Calculated properties

At the r²SCAN+rVV10 with HSE06 band edges level, O on As's site in Al4Sb3As (P-43m) (remark: further charges may be stable) shows a zero phonon line (electron capture at charge 0) of 0.72 eV, a relaxation energy (electron capture at charge 0) of 0.60 eV, a mean phonon energy (electron capture at charge 0) of 14 meV, a lower bound on the Huang Rhys factor (electron capture at charge 0) of 44.1 and a classical barrier to nonradiative capture (electron capture at charge 0) of 0.01 eV.